Ti3Sn2O10 (space group Cmm2, #35); DFT (r2SCAN); O 2p orbital occupancy per atom 5.0; occupied O 2p band center relative to the valence band maximum -2.71 eV